formula  space group  system  theory  remark  result
tetragonal ZnSnAs₂ (100)/cubic GaSb (100) interface, coincidence cell 2  -  -  hybrid DFT (HSE06)  not checked against measurements  VBO (ZnSnAs₂ − GaSb) -0.37 eV; CBO (ZnSnAs₂ − GaSb) -0.36 eV
Cs₂AgAuTiS₄  C222, No. 21  -  DFT (r2SCAN)  -  lowest optical phonon frequency at Γ (imaginary shown as negative) 25.36 1/cm; relative permittivity ε_r (electronic contribution, averaged over directions) 4.944; static refractive index n(0) averaged over directions 2.224
ScFe₂B₂C  I4/mmm, No. 139  -  DFT (r2SCAN)  -  ρλ along the worst axis 39.1 ×10⁻¹⁶ Ω m²
GaTi₂TaO₈  P2/c, No. 13  (2 1 0) surface plane  DFT (r2SCAN)  -  surface energy 1.3 J/m²
CaAgP  Pnma  at 300 K  DFT (r2SCAN)  -  phonon thermal conductivity in the a direction inside one 100 nm grain 1.4 W/(m K); grain-interior phonon thermal conductivity parallel to b at 100 nm grain size 1.5 W/(m K); phonon thermal conductivity in the c direction inside one 100 nm grain 1.1 W/(m K)
molybdenum(IV) telluride  P6̄m2, No. 187  electrons in the conduction band  HSE06 + spin-orbit coupling  -  S at carrier concentration 1e+18 cm⁻³ and T = 900 K -701 μV K⁻¹; S at carrier concentration 1e+19 cm⁻³ and T = 900 K -546 μV K⁻¹; S at carrier concentration 1e+20 cm⁻³ and T = 900 K -350 μV K⁻¹; S at carrier concentration 1e+21 cm⁻³ and T = 900 K -166 μV K⁻¹
Cu4SnP10  R3m  self-trapped hole  DFT (r2SCAN)  no self-trapped carrier was found  energy gain upon self-trapping 0.00 eV
Sr10CuFe4O20  I4/m  -  r2SCAN+U  -  main component V_zz of the EFG tensor at Cu 1.76 ×10²¹ V/m²; η of the EFG at Cu 0.00; abs(C_Q) for Cu 9.36 MHz; highest nuclear quadrupole resonance frequency of copper 4.68 MHz; main component V_zz of the EFG tensor at Fe 1.96 ×10²¹ V/m²; η of the EFG at Fe 0.46
Eu₂ScNbO₇  Imma, No. 74  -  DFT (r2SCAN)  -  electron band mass 22.00 mₑ
xenon  Fm3̄m, No. 225  pressure: 4 GPa  rev-vdW-DF2  -  hole effective mass (harmonic mean over directions) 0.776 mₑ
Sc₂HfO₅  C2/c, No. 15  -  hybrid DFT (HSE06)  -  computed E_g^dir 5.96 eV
LiP5  Pna21  -  DFT (r2SCAN)  -  B/G 1.50; longitudinal acoustic velocity 5.69 km/s; transverse wave speed c_T 3.38 km/s; mean sound speed 3.74 km/s; Debye temp. 416 K; minimum lattice thermal conductivity 0.96 W/(m K)
C₇H₅CuN₄S  P2₁/c, No. 14  -  r2SCAN+rVV10  -  per-atom electron population of the occupied H(1s) states 0.6; centroid of the occupied H 1s PDOS (E_VBM = 0) -7.34 eV; per-atom electron population of the occupied S(3p) states 4.4; centroid of the occupied S 3p PDOS (E_VBM = 0) -3.77 eV
NbCoAs  Pnma, No. 62  (0 0 1) surface plane, outermost layer Nb, subsurface As  DFT (r2SCAN)  -  work function Φ 4.0 eV
ErRu₂Si₂  I4/mmm, No. 139  -  DFT (r2SCAN)  -  unscreened plasma frequency 4.77 eV; r.m.s. Fermi speed 5.89 ×10⁵ m/s; ρ_0λ product 13.2 ×10⁻¹⁶ Ω m²; lowest plasma frequency ω_p 4.32 eV; largest principal plasma frequency 5.56 eV; resistivity–mean free path product along the best axis 9.84 ×10⁻¹⁶ Ω m²
SrMg5Bi4  P-3m1  holes  HSE06 + spin-orbit coupling  -  (S²σ/τ)_max at T = 600 K 8.7 ×10¹⁰ W/(m K² s); (S²σ/τ)_max at T = 900 K 13 ×10¹⁰ W/(m K² s)
Ra₃In₂O₅Cl₂  I4/mmm, No. 139  -  r2SCAN + spin-orbit coupling  -  energy separation of the spin-split valence bands 0.00 meV; valence-band spin-splitting strength α_v 0.00 eV Å; conduction band spin-splitting energy 0.00 meV; coefficient α of the linear-in-k spin splitting in the conduction band 0.00 eV Å
PbSiAs₂  I4̄2d, No. 122  -  HSE06+D3  -  computed band gap E_g 0.3 eV
Lu3Co2Si3  Cmcm  -  DFT (r2SCAN)  -  elastic shear modulus 83.9 GPa; tensile modulus 203 GPa
dibismuth tritelluride  R3m, No. 160  2D form, 1L  r2SCAN+D3(BJ)  -  cleaving energy 0.3 J/m²
Zn3In  Cmcm  -  r2SCAN+rVV10  -  unscreened plasma frequency along a 7.07 eV; Drude plasma frequency for E ∥ b 9.10 eV; unscreened plasma frequency along c 8.87 eV; largest plasma energy ħω_p along any direction 9.10 eV
Gd₆BiO₁₂  R3̄, No. 148  -  DFT (r2SCAN)  -  magnetic moment on the gadolinium atom 6.82 μB
Ca₂U₂O₇  P1̄, No. 2  -  hybrid DFT (HSE06)  -  computed band gap E_g 2.8 eV
CuZr₅S₁₀  P1, No. 1  -  DFT (r2SCAN)  -  N_3d(E_F) of Cu in states/(eV·Cu atom) 0.14; N_4d(E_F) of Zr in states/(eV·Zr atom) 0.85; N_3p(E_F) of S in states/(eV·S atom) 0.11